Simulation summary

formula  symmetry  case  method  result
monoclinic NiCu9  Cm  -3% uniaxial strain along [001], other dimensions held  PBEsol  DOS near EF (about ±0.2 eV) 0.370 states/eV per atom; energy relative to the unstrained structure 8.566 meV atom⁻¹; uniaxial stress (+ tensile, − compressive) -7.882 GPa
tetragonal SrZn2InGa  I4mm  -  BEEF-vdW  DOS near EF (about ±0.2 eV) 0.350 states/eV per atom
Fe8CoNi  P3m1  -  rMS-RPBEl  DOS near EF (about ±0.2 eV) 1.004 states/eV per atom; electron spin polarization in an energy window around EF -69.61 %; maximum local spin moment 2.698 Bohr magnetons
AuAg3  P63/mmc  -  HSE06  DOS near EF (about ±0.2 eV) 0.261 states/eV per atom